r2SCAN+rVV10 gives monoclinic Cl6Na2RbTl3 [C2/m, No. 12] an energy above hull (E_hull) of 44 meV/atom, an energy of cohesion of 3.16 eV per atom, a calculated density of 4.58 g/cc and a SOC-corrected formation energy of -1.615 eV per atom.

HSE06 hybrid DFT gives N on O's site in NaSn2(PO4)3 [R-3c] (site 36f at 0.02 0.21 0.19) an ε(+1/0) − Ev of 1.19 eV, an Ec − ε(+1/0) of 4.17 eV, an ε(0/−1) − Ev of 2.67 eV and an Ec − ε(0/−1) of 2.69 eV.

r2SCAN shifted to the HSE06 gap predicts that trigonal BiGaO6W [P-31c, No. 163] has a direct absorption onset at α = 1 μm⁻¹ of 3.38 eV, a calculated excess of the optical onset over the energy gap of 0.81 eV, a direct absorption onset at α = 10 μm⁻¹ of 3.62 eV, a direct optical absorption coefficient α at λ = 589 nm of 0.00 per μm and an ideal solar cell efficiency for a 0.5 μm thick absorber with direct absorption only of 2.0 %.

r2SCAN+rVV10 gives orthorhombic GeInNaS4 [Cmcm, No. 63] a 5s orbital population per In atom (occupied states) of 0.9, a centre of gravity of the occupied In 5s states with respect to the top of the valence band of -6.19 eV, a 5p orbital population per In atom (occupied states) of 1.5, a 4s orbital population per Ge atom (occupied states) of 1.2, a centre of gravity of the occupied Ge 4s states with respect to the top of the valence band of -9.87 eV and a 4p orbital population per Ge atom (occupied states) of 2.1.

r2SCAN+rVV10 gives SiAlOxNy glass (Si:Al = 59:41, O:N = 78:22) (remark: a learned potential made the glass) a mass density (ρ) of 2.757 g/cc, a Young's modulus of elasticity of 125.718 GPa, a mean number of nearest neighbours around a cation of 4.148, an average distance between bonded atoms of 1.732 Å and a formation energy per atom (E_form) of -2.567 eV per atom.

r2SCAN meta-GGA gives tetragonal Gd2O5Te2Ti2 [I4/mmm, No. 139] an average gadolinium spin moment with its induced spin polarisation included of 6.99 μB.

r2SCAN meta-GGA gives orthorhombic N4Ta2Y [Cmcm, No. 63] a minimum Ta–N interatomic distance of 2.02 Å and a minimum Y–N interatomic distance of 2.35 Å.

r2SCAN+SOC gives ScZr3 [P-6m2] (on the lattice of YZr3) a calculated energy band gap of 0.00 eV.

r2SCAN meta-GGA predicts that hexagonal Ag2In3NiY3 [P-62m, No. 189] has a lightness (L*) of 77, a CIELAB a* of 3, a colour coordinate b* of 6 and a C* (CIELAB color) of 7.

r2SCANh gives monoclinic GeLi2O4Zn [Pc, No. 7] (remark: without LO-TO splitting) a top zone-centre optical mode of 768 cm-1.

r2SCAN+rVV10 predicts that tetragonal CdHgMg2Se4 [I-42m, No. 121] (at T = 300 K) has a median phonon MFP for thermal transport of 15 nm, a median phonon group velocity (heat-carrying modes) of 1.8 km/s and a median τ of heat-carrying phonons of 10 ps.

r2SCAN+U shifted to the HSE06 gap predicts that CrTiO4 [P2/c] has a RI (long-wavelength limit) of 2.87, a clamped-ion dielectric permittivity ε(∞) of 8.22, a n(589 nm) of 2.81, a long-wavelength birefringence of 0.797, a birefringence at a wavelength of 589 nm of 0.471 and a direct absorption onset at α = 1 μm⁻¹ of 1.76 eV.